Calculated properties

## NbRhNi2 (P4/mmm, no. 123)
r²SCAN+rVV10 results
unit cell volume (Z = 1): 51.17 Å³

## TiTaNbMo3 (Cmm2, no. 35)
HSE03 results
cell volume (Z = 2): 195.0 Å³

## zincblende InSb (F-43m, no. 216)
DFT-PBE results
volume of the conventional unit cell (8 atoms): 291.2 Å³
volume per atom: 36.40 Å³

## Co4PdPt5Ni2 (P1, no. 1)
DFT-r2SCAN results
unit cell volume: 159.9 Å³
number of atoms in the cell: 12